ScVAlAs (scandium vanadium aluminum arsenide) (space group Pm, #6)
functional: DFT (PBEsol)
unit cell volume: 130.4 Å³
number of atoms in the cell: 8
volume per atom: 16.30 Å³

PNH3Cl3 (space group Pmn21)
functional: r²SCAN+D4
unit cell volume (16 atoms): 256.5 Å³

ErFS (space group P4/nmm, #129)
functional: MACE-MPA-0 (machine-learned potential)
remark: not the ground state
unit cell volume: 96.80 Å³
number of formula units Z: 2

RuSSe (space group Fdd2, #43)
functional: DFT (r2SCAN)
unit cell volume: 812.2 Å³
number of formula units Z: 16
volume per atom: 16.92 Å³

LiBe3BO5 (space group P1)
functional: DFT (PBEsol)
unit cell volume (Z = 2): 140.0 Å³

Ba3HfNb2O9 (barium hafnium niobium oxide) (space group P4/mmm, #123)
functional: MACE-MPA-0 (machine-learned potential)
unit cell volume: 217.8 Å³
number of atoms in the cell: 15
volume per atom: 14.52 Å³

K2SnTe3 (space group P-1)
functional: r²SCAN+rVV10
unit cell volume (Z = 2): 452.0 Å³

Ge7S2Se5 (space group Immm, #71)
functional: PET-MAD-S 1.6 (machine-learned potential)
unit cell volume: 608.1 Å³
number of formula units Z: 2

Hg2SeTe (space group R3m, #160)
functional: Stillinger-Weber (force field)
unit cell volume (hexagonal axes): 370.0 Å³
number of formula units Z: 3

Ca-Y-Zn compound CaY2Zn2 (space group P4/mbm, #127)
functional: PET-OMAD-S (machine-learned potential)
unit cell volume: 248.3 Å³
number of formula units Z: 2

magnesium orthosilicate (space group I-42d, #122)
functional: AM05
unit cell volume (28 atoms): 307.4 Å³

AsBaPd2Sb (space group Fmmm, #69)
functional: DFT (PBEsol)
remark: doubtful: it relaxed to a cell whose proportions differ from the given one's by over 8%
unit cell volume: 887.0 Å³
number of atoms in the cell: 40
volume per atom: 22.18 Å³